## NaAsS2 (Cc)
DFT-r2SCAN results
electron effective mass: 0.57 m0

## LiBiGe2O6 (C2/c)
DFT-r2SCAN results
electron effective mass: 1.00 m0

## BaRa2In3Si3H3 (R3)
LAK results
electron effective mass: 0.34 m0

## silver gold calcium oxide AgAuCaO2 (C2/c)
WC results
electron effective mass: 0.94 m0

## C10H4N2S2 (P21/c)
HSE06+D3(BJ) results
electron effective mass: 2.27 m0

## FrI2F (P4/mmm)
r2SCAN+rVV10 results
electron effective mass: 0.33 m0

## AlAsO4 (C2)
DFT-r2SCAN results
electron effective mass: 0.69 m0

## LuMoO4Br (P-1)
DFT-r2SCAN results
electron effective mass: 2.00 m0

## CdSc2O4 (Fd-3m), at 4 GPa
DFT-PBEsol results
electron effective mass: 0.36 m0

## Sr4MgTe5 (I4/mmm)
DFT-r2SCAN results
electron effective mass: 0.38 m0

## Sr2AuP (R3m)
r2SCAN+rVV10 results
electron effective mass: 0.42 m0

## RbThS2F (P21/m)
r2SCAN+rVV10 results
electron effective mass: 1.40 m0

## barium zinc tungsten oxide Ba3ZnW2O9 (C2)
r2SCAN+U results
electron effective mass: 1.70 m0

## MgSnPAs (Cc)
LAK results
electron effective mass: 0.15 m0

## SrPH (R3m)
WC results
electron effective mass: 0.38 m0

## strontium indium nitride SrIn2N2 (P63/mmc)
DFT-r2SCAN results
electron effective mass: 0.12 m0

## Al7P2As5 (R3m)
HISS results
electron effective mass: 0.31 m0

## chromium fluoride CrF5 (C2/c)
r2SCAN+U+rVV10 results
electron effective mass: 6.20 m0

## C10H13BrO2 (P21)
r2SCAN+rVV10 results
electron effective mass: 24.00 m0

## SrLi2GeS2Se2 (C2)
DFT-HSE06 results
electron effective mass: 0.40 m0

## Na3InI6 (R-3)
DFT-r2SCAN results
electron effective mass: 0.60 m0

## RbTl2Ga3F12 (R-3m)
DFT-r2SCAN results
electron effective mass: 0.73 m0

## KLi6WO6 (R-3m)
r2SCAN+U results
electron effective mass: 10.00 m0

## TlPTeO5 (P-1)
DFT-r2SCAN results
electron effective mass: 1.00 m0

## MgSnTeO6 (P321)
DFT-r2SCAN results
electron effective mass: 0.35 m0

## ordered Mg0.5Cd0.25Zn0.25O (Cm)
DFT-r2SCAN results
electron effective mass: 0.28 m0

## La2NiPuO8 (P-1)
r2SCAN+U results
electron effective mass: 1.60 m0

## fcc Ar
DFT-PBEsol results
electron effective mass: 0.61 m0
measured: electron mass 0.45 m_e (solid, from Wannier series of CH3I impurity, impurity exciton spectra)

## barium zirconium titanium oxide Ba3ZrTi2O9 (Pmm2), (010) in-plane biaxial strain of +3%, no out-of-plane cell relaxation
DFT-r2SCAN results
electron effective mass: 0.87 m0

## potassium indium bismuth chloride K2InBiCl6 (R3)
DFT-PBEsol results
electron effective mass: 0.76 m0

## LaYBi2O4Se2 (Amm2)
DFT-r2SCAN results
electron effective mass: 0.27 m0

## Li2CdHfF8 (I-4)
DFT-r2SCAN results
electron effective mass: 0.76 m0